Simulation summary

- PtZn8 [I4/mmm]: DFT (r2SCAN) unscreened intraband plasma energy 7.80 eV, lowest bare plasma energy over all polarisations 7.38 eV, lowest plasmon energy 13.16 eV, quasi-static Q_LSPR (−ε_1/ε_2) at 633 nm 1.2, solar absorptance α_s (opaque) 21 %, visible light transmittance of a 10 nm film 18 %
- Ra4KF10 [I4/m, no. 87]: hybrid DFT (HSE06) calculated single-spin-channel band gap 8.21 eV
- Ti2Pt3Cu2 [C2/m]: DFT (r2SCAN) titanium 3d density of states at the Fermi energy per eV per titanium atom 0.87, platinum 5d density of states at the Fermi energy per eV per platinum atom 0.27, copper 3d density of states at the Fermi energy per eV per copper atom 0.089
- Cu2ZnIn2S5 [Cm], (312) surface: DFT (r2SCAN) surface formation energy 0.53 J/m^2
- VSn2KF8 [P-1, no. 2]: r²SCAN+U+rVV10 V_zz(K) 3.65 ×10²¹ V/m², asymmetry parameter η of the K EFG tensor 0.47, magnitude of C_Q(K) 5.32 MHz, highest NQR transition frequency for K 2.75 MHz, V_zz(Sn) -19.0 ×10²¹ V/m², asymmetry parameter η of the Sn EFG tensor 0.28
- GdLa15O24 [C2, no. 5], at 300 K: DFT (r2SCAN) phonon frequency below which 50% of the heat is carried for a grain size of 100 nm 57 cm^-1, phonon frequency below which 90% of the heat is carried for a grain size of 100 nm 129 cm^-1
- VCo5Ga4 [P4/mmm]: DFT (r2SCAN) bulk modulus K 185 GPa
- NbTi2HfC4 [P2/m, no. 10]: DFT (r2SCAN) electronic density of states at the Fermi level N(E_F) 0.21 per eV per atom
- PbBiHfO4Cl [P21/c]: r²SCAN+rVV10 m*_DOS,e 0.33 m₀, m*_DOS,h 8.39 m₀, smallest vertical gap to the next band up among states near the conduction band edge 0.35 eV, lightest principal electron mass 0.30 m₀, largest principal value of the conduction-band effective mass tensor 0.42 m₀, splitting between the spin-up and spin-down conduction band minima 0.00 eV
- Gd(C2O4)Cl·3H2O [P21/c, no. 14]: r²SCAN+rVV10 B/G 2.11, compressional wave velocity 4.40 km/s, transverse wave speed c_T 2.37 km/s, average sound velocity 2.64 km/s, Θ_D 360 K, lower limit of lattice thermal conductivity 1.1 W/m-K
- IrNbS4 [Pmn21, no. 31]: r²SCAN+rVV10 u_rms(S) along a at 298 K 0.073 Å, root-mean-square displacement of sulfur atoms along b at 298 K 0.082 Å, rms displacement of S along c at 298 K 0.087 Å
- (0001)-oriented Re5Ce12C15 surface [P-62m, no. 189], outermost layer Ce6Re2C6, subsurface Ce6Re3C9 and, on the other side, outermost layer Ce6Re3C9, subsurface Ce6Re2C6: DFT (r2SCAN) surface energy γ̄ (mean of top and bottom surfaces) 1.13 J/m^2, mean surface stress (f_xx + f_yy)/2 (tension positive) 0.6 N/m
- SnPO3Cl3 [P-1, no. 2]: DFT (r2SCAN) (remark: the crystal is unstable) ΔE for O2 release 5.61 eV per molecule
- LaIrIn4 [Pmma]: SOGGA D(E) averaged from about 0.4 eV below to about 0.4 eV above E_F 0.421 states/eV per atom
- LaB6 (111) [Pm-3m] on top of Ba3As2O8 (0001) [R-3m]: r²SCAN+rVV10 (remark: this method failed a lab check: work of separation) separation work 0.719 J/m^2
- AlCaH5 [P21/c, no. 14], at 600 K: DFT (r2SCAN) phonon frequency below which 50% of the heat is carried for a grain size of 100 nm 85 cm^-1, phonon frequency below which 90% of the heat is carried for a grain size of 100 nm 172 cm^-1